DFT results

* KScTe2 [R-3m]: DFT-PBEsol unit cell volume (hexagonal axes, Z = 3) 374.1 Å³, volume per atom 31.18 Å³
* PbO [I4/mmm]: DFT (r2SCAN) unit cell volume (16 atoms) 397.0 Å³
* La$_3$OsIn [Pm$\bar{3}$m, #221]: DFT (r2SCAN) unit cell volume 170.0 Å³, number of atoms in the cell 5
* Hf$_3$Ni$_3$Zn$_2$ [P6$_3$/mcm, #193]: DFT (r2SCAN) unit cell volume 243.4 Å³, number of atoms in the cell 16
* Li2Mg2O3 [R-3m]: hybrid DFT (HSE06) unit cell volume (hexagonal axes) 181.2 Å³, number of formula units Z 3
* AuCu3-type LaPb$_3$: DFT-PBEsol unit cell volume (4 atoms) 116.2 Å³
* Ag$_3$BrCl$_2$ [P$\bar{3}$m1, #164]: DFT (r2SCAN) unit cell volume 133.6 Å³, number of formula units Z 1
* L12 AgAu$_3$: EAM (force field) unit cell volume 67.21 Å³, number of formula units Z 1
* TiMnSn$_4$ [P6$_2$22, #180]: DFT (r2SCAN) unit cell volume 392.8 Å³, number of atoms in the cell 18
* Sr2TiIrO6 [Fm-3m]: DFT (r2SCAN) unit cell volume (40 atoms) 483.2 Å³
* TiOCl [Pmmn, #59]: r2SCAN+U+rVV10 unit cell volume (6 atoms) 102.7 Å³
* AlGaS$_2$Te [Pmm2, #25]: DFT (r2SCAN) unit cell volume (20 atoms) 516.7 Å³, volume per atom 25.84 Å³
* MoO$_2$Cl$_2$ [Cc, #9]: r2SCAN+D4 unit cell volume 423.4 Å³, number of atoms in the cell 20, volume per atom 21.17 Å³
* MgLi$_2$SiSe$_2$S$_2$ [C2, #5]: DFT (LDA) unit cell volume (16 atoms) 330.5 Å³
* Sc$_3$Hf$_2$Pb$_3$ [P6$_3$/mcm, #193]: DFT (r2SCAN) unit cell volume 378.4 Å³, number of formula units Z 2
* CsRb$_3$Te$_2$ [P$\bar{4}$m2, #115]: DFT (LDA) unit cell volume 292.7 Å³, number of formula units Z 1
* CrSnF$_7$ [P2/c, #13]: r2SCAN+U+rVV10 unit cell volume 203.8 Å³, number of formula units Z 2, volume per atom 11.32 Å³
* FeMo$_7$ [Im$\bar{3}$m, #229]: EAM (force field) unit cell volume (Z = 2) 243.1 Å³
* delafossite CuGaO$_2$ [R$\bar{3}$m, #166]: DFT (r2SCAN) unit cell volume (hexagonal axes, 12 atoms) 131.7 Å³
* SiAs$_4$Se$_8$ [P$\bar{4}$, #81]: r2SCAN+rVV10 unit cell volume (13 atoms) 360.1 Å³
* RhSi [P2$_1$/c, #14]: revTPSS unit cell volume (Z = 4) 102.9 Å³
* HgBrF$_2$ [P$\bar{3}$m1, #164]: DFT (r2SCAN) unit cell volume (Z = 2) 160.7 Å³, volume per atom 20.09 Å³
* HfZrSeS$_5$ [Pm, #6]: r2SCAN+rVV10 unit cell volume (16 atoms) 338.2 Å³, volume per atom 21.14 Å³
* Ti$_3$SnNb$_2$O$_{13}$ [P2/m, #10]: r2SCAN+U unit cell volume 498.6 Å³, number of atoms in the cell 38, volume per atom 13.12 Å³